According to r2SCAN, Tl2Ti4O9 in C2/m has a strongest infrared line of 425 cm-1, a strongest infrared line's intensity of 4875 km/mol, a total infrared intensity of 22009 km/mol and a highest polar longitudinal frequency of 922 cm-1.